Simulation summary

crystal	space group	functional	result	experimental value
NaGdPdO3	C2/m	r²SCAN shifted to the HSE06 gap	refractive index n (λ → ∞) 2.25; ε∞ 5.04; real part of the complex refractive index at 589 nm 2.38; double refraction at long wavelengths 0.343; Δn at 589 nm 0.470; optical absorption edge at 1 μm⁻¹ (direct transitions only) 2.88 eV	-
CrWO3	P21/c	r²SCAN+U shifted to the HSE06 gap	refractive index n (λ → ∞) 2.60; ε∞ 6.76; real part of the complex refractive index at 589 nm 2.86; double refraction at long wavelengths 0.276; Δn at 589 nm 0.243; optical absorption edge at 1 μm⁻¹ (direct transitions only) 1.38 eV	-
CH3N5OZn	No. 57	r²SCAN+rVV10 shifted to the HSE06 gap	refractive index n (λ → ∞) 1.73; ε∞ 3.00; real part of the complex refractive index at 589 nm 1.76; double refraction at long wavelengths 0.274; Δn at 589 nm 0.295; Vd 39	-
Sr2(CN2)Cl2	No. 12	r²SCAN shifted to the HSE06 gap	refractive index n (λ → ∞) 1.75; ε∞ 3.06; real part of the complex refractive index at 589 nm 1.78; double refraction at long wavelengths 0.243; Δn at 589 nm 0.266; Vd 40	-
ZnAlON	Pca21	r²SCAN shifted to the HSE06 gap	refractive index n (λ → ∞) 1.99; ε∞ 3.96; real part of the complex refractive index at 589 nm 2.07; double refraction at long wavelengths 0.110; Δn at 589 nm 0.152; optical absorption edge at 1 μm⁻¹ (direct transitions only) 2.76 eV	-
RbTlIn2Br4	No. 10	r²SCAN+rVV10 shifted to the HSE06 gap	refractive index n (λ → ∞) 2.13; ε∞ 4.52; real part of the complex refractive index at 589 nm 2.28; double refraction at long wavelengths 0.004; Δn at 589 nm 0.006; optical absorption edge at 1 μm⁻¹ (direct transitions only) 2.57 eV	-
BaScSe2F	No. 123	r²SCAN shifted to the HSE06 gap	refractive index n (λ → ∞) 2.41; ε∞ 5.82; real part of the complex refractive index at 589 nm 2.70; double refraction at long wavelengths 0.439; Δn at 589 nm 0.722; optical absorption edge at 1 μm⁻¹ (direct transitions only) 2.23 eV	-
C18H10F6	P-1	r²SCAN+rVV10 shifted to the HSE06 gap	refractive index n (λ → ∞) 2.18; ε∞ 4.75; double refraction at long wavelengths 1.421; Δn at 589 nm 3.236; optical absorption edge at 1 μm⁻¹ (direct transitions only) 1.96 eV; calculated offset of the absorption onset above the band gap 0.00 eV	-
PbOsF7	No. 2	r²SCAN+rVV10 shifted to the HSE06 gap	refractive index n (λ → ∞) 1.78; ε∞ 3.18; real part of the complex refractive index at 589 nm 1.81; double refraction at long wavelengths 0.020; Δn at 589 nm 0.021; Vd 33	-
TbTmS2Br2	No. 25	r²SCAN+rVV10 shifted to the HSE06 gap	refractive index n (λ → ∞) 2.12; ε∞ 4.50; real part of the complex refractive index at 589 nm 2.20; double refraction at long wavelengths 0.115; Δn at 589 nm 0.151; Vd 18	-
Tl3Ce2ScS6	No. 12	r²SCAN+rVV10 shifted to the HSE06 gap	refractive index n (λ → ∞) 2.44; ε∞ 5.96; real part of the complex refractive index at 589 nm 2.57; double refraction at long wavelengths 0.042; Δn at 589 nm 0.047; optical absorption edge at 1 μm⁻¹ (direct transitions only) 2.49 eV	-
CeTbAgS4	No. 74	r²SCAN+rVV10 shifted to the HSE06 gap	refractive index n (λ → ∞) 2.60; ε∞ 6.77; real part of the complex refractive index at 589 nm 3.14; double refraction at long wavelengths 0.064; Δn at 589 nm 0.094; optical absorption edge at 1 μm⁻¹ (direct transitions only) 2.16 eV	-
KTlSr2Cl6	R3	r²SCAN+rVV10 shifted to the HSE06 gap	refractive index n (λ → ∞) 1.68; ε∞ 2.82; real part of the complex refractive index at 589 nm 1.71; double refraction at long wavelengths 0.017; Δn at 589 nm 0.018; Vd 35	-
LuAgSe2	No. 164	r²SCAN shifted to the HSE06 gap	refractive index n (λ → ∞) 2.80; ε∞ 7.85; real part of the complex refractive index at 589 nm 3.11; double refraction at long wavelengths 0.012; Δn at 589 nm 0.022; optical absorption edge at 1 μm⁻¹ (direct transitions only) 2.61 eV	-
K2Cd2Ge2O7	No. 162	r²SCAN shifted to the HSE06 gap	refractive index n (λ → ∞) 1.80; ε∞ 3.26; real part of the complex refractive index at 589 nm 1.84; double refraction at long wavelengths 0.034; Δn at 589 nm 0.036; Vd 36	-
Ag3OsCl2F6	No. 12	r²SCAN shifted to the HSE06 gap	refractive index n (λ → ∞) 1.90; ε∞ 3.60; real part of the complex refractive index at 589 nm 2.42; double refraction at long wavelengths 0.166; Δn at 589 nm 0.749; optical absorption edge at 1 μm⁻¹ (direct transitions only) 2.09 eV	-
ZnO	No. 108	r²SCAN shifted to the HSE06 gap	refractive index n (λ → ∞) 1.87; ε∞ 3.49; real part of the complex refractive index at 589 nm 1.95; double refraction at long wavelengths 0.017; Δn at 589 nm 0.032; optical absorption edge at 1 μm⁻¹ (direct transitions only) 2.70 eV	ZnO (P63mc): refractive index 2.01 (average index), electronic permittivity 3.7; ZnO (hexagonal, P63mc): size of the birefringence 0.016 (at 589 nm)
K3ZnH5	I4/mcm	r²SCAN shifted to the HSE06 gap	refractive index n (λ → ∞) 1.67; ε∞ 2.79; real part of the complex refractive index at 589 nm 1.71; double refraction at long wavelengths 0.015; Δn at 589 nm 0.017; Vd 24	-
Bi2OSF2	No. 26	r²SCAN+rVV10 shifted to the HSE06 gap	refractive index n (λ → ∞) 2.45; ε∞ 6.01; real part of the complex refractive index at 589 nm 2.58; double refraction at long wavelengths 0.150; Δn at 589 nm 0.178; Vd 15	-
K3ReO4	No. 121	r²SCAN shifted to the HSE06 gap	refractive index n (λ → ∞) 1.84; ε∞ 3.38; real part of the complex refractive index at 589 nm 1.89; double refraction at long wavelengths 0.125; Δn at 589 nm 0.133; Vd 21	-
CrTaO4	No. 109	r²SCAN+U shifted to the HSE06 gap	refractive index n (λ → ∞) 2.20; ε∞ 4.82; real part of the complex refractive index at 589 nm 2.26; double refraction at long wavelengths 0.106; Δn at 589 nm 0.111; Vd 28	-
KAlBr4	Pnna	r²SCAN+rVV10 shifted to the HSE06 gap	refractive index n (λ → ∞) 1.72; ε∞ 2.96; real part of the complex refractive index at 589 nm 1.75; double refraction at long wavelengths 0.006; Δn at 589 nm 0.006; Vd 38	-
Cs3GaSe3	P21/c	r²SCAN+rVV10 shifted to the HSE06 gap	refractive index n (λ → ∞) 2.06; ε∞ 4.23; real part of the complex refractive index at 589 nm 2.15; double refraction at long wavelengths 0.045; Δn at 589 nm 0.055; Vd 15	-
Ca2ThH8	Immm	r²SCAN shifted to the HSE06 gap	refractive index n (λ → ∞) 2.30; ε∞ 5.29; real part of the complex refractive index at 589 nm 2.44; double refraction at long wavelengths 0.105; Δn at 589 nm 0.145; optical absorption edge at 1 μm⁻¹ (direct transitions only) 3.30 eV	-
RbMgRhF6	No. 74	r²SCAN shifted to the HSE06 gap	refractive index n (λ → ∞) 1.54; ε∞ 2.37; real part of the complex refractive index at 589 nm 1.56; double refraction at long wavelengths 0.065; Δn at 589 nm 0.087; Vd 33	-
BiMg2O2(PO4)	No. 63	r²SCAN shifted to the HSE06 gap	refractive index n (λ → ∞) 1.83; ε∞ 3.35; real part of the complex refractive index at 589 nm 1.86; double refraction at long wavelengths 0.064; Δn at 589 nm 0.074; Vd 37	-
Rb3Sc2TiTe6	No. 12	r²SCAN+rVV10 shifted to the HSE06 gap	refractive index n (λ → ∞) 2.63; ε∞ 6.93; real part of the complex refractive index at 589 nm 3.10; double refraction at long wavelengths 0.284; Δn at 589 nm 0.635; optical absorption edge at 1 μm⁻¹ (direct transitions only) 1.87 eV	-
C6H10Ba2O12S2	No. 11	r²SCAN+rVV10 shifted to the HSE06 gap	refractive index n (λ → ∞) 1.70; ε∞ 2.89; real part of the complex refractive index at 589 nm 1.73; double refraction at long wavelengths 0.219; Δn at 589 nm 0.258; Vd 29	-
PbS2	No. 205	r²SCAN+rVV10 shifted to the HSE06 gap	refractive index n (λ → ∞) 2.87; ε∞ 8.26; real part of the complex refractive index at 589 nm 3.58; optical absorption edge at 1 μm⁻¹ (direct transitions only) 1.84 eV; calculated offset of the absorption onset above the band gap 0.42 eV; optical absorption edge at 10 μm⁻¹ (direct transitions only) 2.05 eV	-
K3CaV2O8	No. 12	r²SCAN shifted to the HSE06 gap	refractive index n (λ → ∞) 1.90; ε∞ 3.61; real part of the complex refractive index at 589 nm 2.05; double refraction at long wavelengths 0.274; Δn at 589 nm 0.532; optical absorption edge at 1 μm⁻¹ (direct transitions only) 2.61 eV	-
V3IBr7	No. 8	r²SCAN+U+rVV10 shifted to the HSE06 gap	refractive index n (λ → ∞) 2.40; ε∞ 5.76; real part of the complex refractive index at 589 nm 2.14; double refraction at long wavelengths 0.511; Δn at 589 nm 0.235; optical absorption edge at 1 μm⁻¹ (direct transitions only) 1.24 eV	-
Mg4Mn5Te3O18	C2/c	r²SCAN+U shifted to the HSE06 gap	refractive index n (λ → ∞) 1.86; ε∞ 3.46; real part of the complex refractive index at 589 nm 1.90; double refraction at long wavelengths 0.022; Δn at 589 nm 0.028; optical absorption edge at 1 μm⁻¹ (direct transitions only) 3.34 eV	-